1. PdPBr (P2$_{1}$2$_{1}$2$_{1}$): DFT (PBE) volume of the conventional unit cell 261.6 Å³, number of atoms in the cell 12
2. AgCo$_{3}$ (Pm$\bar{3}$m): DFT (PBEsol) volume of the conventional unit cell (Z = 1) 47.90 Å³
3. CuGaAs2Se2 (Cm): DFT (r2SCAN) volume of the conventional unit cell 285.6 Å³, number of atoms in the cell 12, volume per atom 23.80 Å³
4. CdAu$_{2}$SiSe$_{2}$Te$_{2}$ (Fmm2): MACE-MPA-0 (machine-learned potential) volume of the conventional unit cell (Z = 4) 926.5 Å³
5. ZnCu$_{2}$SiTeSe$_{3}$ (Cm): DFT (r2SCAN) volume of the conventional unit cell (Z = 2) 358.7 Å³, volume per atom 22.42 Å³
6. ZrPbS$_{2}$F$_{2}$ (P4mm): MACE-MPA-0+D3(BJ) (machine-learned potential) volume of the conventional unit cell 100.8 Å³, number of formula units Z 1
7. Li2In2GeSe6 (Cc): r2SCAN+rVV10 volume of the conventional unit cell 1135 Å³, number of atoms in the cell 44
8. AuRb$_{4}$I$_{3}$ (Cmmm): CHGNet 0.3.0 (machine-learned potential) volume of the conventional unit cell 862.1 Å³, number of formula units Z 2